Y9Pt13 [C2/m] / r2SCAN meta-GGA / N_4d(EF) of Y in states/(eV·Y atom): 0.36 / N_5d(EF) of Pt in states/(eV·Pt atom): 0.14
Ba4In5Bi6 [Cmc21, no. 36] / r²SCAN+rVV10 / N_5d(EF) of Ba in states/(eV·Ba atom): 0.25 / N_5s(EF) of In in states/(eV·In atom): 0.16 / N_5p(EF) of In in states/(eV·In atom): 0.26 / N_6s(EF) of Bi in states/(eV·Bi atom): 0.035 / N_6p(EF) of Bi in states/(eV·Bi atom): 0.24
Ta2Nb2Pd [Fmmm] / r2SCAN meta-GGA / N_5d(EF) of Ta in states/(eV·Ta atom): 1.09 / N_4d(EF) of Nb in states/(eV·Nb atom): 1.05 / N_4d(EF) of Pd in states/(eV·Pd atom): 0.31
La2Ag3Zn4Al [P-4m2, no. 115] / r2SCAN meta-GGA / N_5d(EF) of La in states/(eV·La atom): 1.43 / N_4f(EF) of La in states/(eV·La atom): 0.13 / N_4d(EF) of Ag in states/(eV·Ag atom): 0.061 / N_3d(EF) of Zn in states/(eV·Zn atom): 0.010 / N_3p(EF) of Al in states/(eV·Al atom): 0.64
YScMn2Ge2C [Cm] / r2SCAN meta-GGA / N_4d(EF) of Y in states/(eV·Y atom): 0.36 / N_3d(EF) of Sc in states/(eV·Sc atom): 0.46 / N_3d(EF) of Mn in states/(eV·Mn atom): 0.64 / N_4s(EF) of Ge in states/(eV·Ge atom): 0.018 / N_4p(EF) of Ge in states/(eV·Ge atom): 0.22 / N_2p(EF) of C in states/(eV·C atom): 0.074
BaIr3Sn2 [P6/mmm] / r2SCAN meta-GGA / N_5d(EF) of Ba in states/(eV·Ba atom): 0.15 / N_5d(EF) of Ir in states/(eV·Ir atom): 0.37 / N_5s(EF) of Sn in states/(eV·Sn atom): 0.019 / N_5p(EF) of Sn in states/(eV·Sn atom): 0.20
Ce2Cu5Zn2 [R-3m, no. 166] / r2SCAN meta-GGA / N_5d(EF) of Ce in states/(eV·Ce atom): 1.11 / N_4f(EF) of Ce in states/(eV·Ce atom): 1.20 / N_3d(EF) of Cu in states/(eV·Cu atom): 0.12 / N_3d(EF) of Zn in states/(eV·Zn atom): 0.013
Sr8As5P [I-4, no. 82] / r²SCAN+rVV10 / N_4d(EF) of Sr in states/(eV·Sr atom): 0.31 / N_4s(EF) of As in states/(eV·As atom): 0.007 / N_4p(EF) of As in states/(eV·As atom): 1.65 / N_3p(EF) of P in states/(eV·P atom): 1.25
Sr2PdPt3Zn4 [P-4m2, no. 115] / r2SCAN meta-GGA / N_4d(EF) of Sr in states/(eV·Sr atom): 0.32 / N_4d(EF) of Pd in states/(eV·Pd atom): 0.18 / N_5d(EF) of Pt in states/(eV·Pt atom): 0.15 / N_3d(EF) of Zn in states/(eV·Zn atom): 0.007
YbCoGe2 [Cmcm, no. 63] / r2SCAN meta-GGA / N_5d(EF) of Yb in states/(eV·Yb atom): 0.43 / N_4f(EF) of Yb in states/(eV·Yb atom): 1.25 / N_3d(EF) of Co in states/(eV·Co atom): 1.02 / N_4s(EF) of Ge in states/(eV·Ge atom): 0.033 / N_4p(EF) of Ge in states/(eV·Ge atom): 0.29
NiRu3Ga4 [Pmmm] / r2SCAN meta-GGA / N_3d(EF) of Ni in states/(eV·Ni atom): 0.25 / N_4d(EF) of Ru in states/(eV·Ru atom): 0.61 / N_4s(EF) of Ga in states/(eV·Ga atom): 0.013 / N_4p(EF) of Ga in states/(eV·Ga atom): 0.11
AuNb4P2S20 [C2/c, no. 15] / r²SCAN+rVV10 / N_5d(EF) of Au in states/(eV·Au atom): 0.004 / N_4d(EF) of Nb in states/(eV·Nb atom): 0.55 / N_3p(EF) of P in states/(eV·P atom): 0.003 / N_3p(EF) of S in states/(eV·S atom): 0.047